According to DFT (r2SCAN), BaAl3Si [I4mm] has a bare plasma frequency ωpl of 4.28 eV, a √⟨v_F²⟩ of 7.02 ×10⁵ m/s, a ρ·λ of 20.6 ×10⁻¹⁶ Ω m², an ωp,min of 2.65 eV, a max. plasma freq. of 4.89 eV and a ρλ along the most favorable axis of 16.6 ×10⁻¹⁶ Ω m².

According to DFT (r2SCAN), Ca3ScRhO6 [R-3c] (at 600 K) has a median heat-carrier MFP of 5.6 nm, a median velocity of the phonons responsible for heat conduction of 3.6 km/s and a median lifetime of heat-carrying phonons of 1.4 ps.

According to DFT (r2SCAN), Am2O2At [C2/m] has a spin polarisation of the current of 100 %.

According to hybrid DFT (HSE06), B on C's site next to O on C's site in C [Fd-3m] has a (0/+) donor level above the valence band of 1.28 eV, a (0/+) donor level below the conduction band of 4.02 eV, a (-/0) acceptor level above the valence band of 3.50 eV, a (-/0) acceptor level below the conduction band of 1.80 eV, a (2-/-) double acceptor level above the valence band of 4.99 eV and a (2-/-) double acceptor level below the conduction band of 0.32 eV.

At the HSE06+SOC level, free carriers (electrons) in CuAu-ordered AlInAs2 shows a peak relaxation-time-normalized power factor at 300 K with S at least 100 μV K⁻¹ in absolute value of 1.3 ×10¹⁰ W/(m K² s) and a peak relaxation-time-normalized power factor at 600 K with S at least 100 μV K⁻¹ in absolute value of 3.6 ×10¹⁰ W/(m K² s).

At the hybrid DFT (HSE06) level, a vacant Hg site in tetragonal CdHg2MgTe4 [I-42m] shows a (0/2+) transition level above the valence band of 0.12 eV, a (0/2+) transition level below the conduction band of 0.99 eV, a (2-/0) transition level above the valence band of 0.53 eV and a (2-/0) transition level below the conduction band of 0.58 eV.

At the DFT (r2SCAN) level, orthorhombic SnPb2Y [Cmcm] shows a calculated band gap of 0.00 eV.

At the DFT (r2SCAN) level, tetragonal In3HgK [I4mm] shows a R(450 nm) of 54 %, a R(550 nm) of 64 %, a R(633 nm) of 61 % and a R(650 nm) of 59 %.